Simulation summary

According to r2SCAN+U, SrLaMnNbO6 (Pc) has a total magnetic moment of 0.00 μB per formula unit. According to WC, Heusler MnRh2Sn (remark: other calculations of this phase find no net moment) has a total magnetic moment of 4.71 μB per formula unit. At the r²SCAN level, monoclinic bismuth chromite (C2/c) shows a total magnetic moment of 0.00 μB per formula unit. According to optB86b-vdW, tetragonal SrOsSi (P4/nmm) has a total magnetic moment of 0.00 μB per formula unit. According to PW91, tetragonal In2MnNi (P4/mmm) (remark: another spin order may be lower) has a total magnetic moment of 3.20 μB per formula unit. At the r2SCAN+rVV10 level, monoclinic Li2HfSe3 (C2/m) shows a total magnetic moment of 0.00 μB per formula unit. At the GGA-PBEsol level, trigonal CoPd (P-3m1) shows a total magnetic moment of 2.08 μB per formula unit. According to r2SCAN+rVV10, NaMnCl3 (R-3) has a total magnetic moment of 0.00 μB per formula unit.